DFT results

- Ba₂CrO₆Ru in P6₃mc: r2SCAN maximum on-site magnetic moment 1.86 μ_B, volume magnetization μ0M 0.35 T
- AgF₃Zn in R3̄c: r2SCAN Bader partial charge averaged over Ag sites 0.80 e, Bader partial charge averaged over Zn sites 1.52 e, Bader partial charge averaged over F sites -0.77 e
- Sr2CoSbN in P4/mmm: r2SCAN dNN(Co–N) 1.80 Å, dNN(Sr–N) 2.83 Å, dNN(Sr–Sb) 3.36 Å
- C₁₂H₁₄O₁₆Zn₃ in P1̄, conduction-band electrons: r²SCAN + SOC (remark: The electrons are so heavy that they may hop rather than move in bands, which the calculation assumes) thermopower S with 1e+18 carriers/cm³ at 600 K -775 μV K⁻¹, thermopower S with 1e+19 carriers/cm³ at 600 K -576 μV K⁻¹, thermopower S with 1e+20 carriers/cm³ at 600 K -377 μV K⁻¹, thermopower S with 1e+21 carriers/cm³ at 600 K -176 μV K⁻¹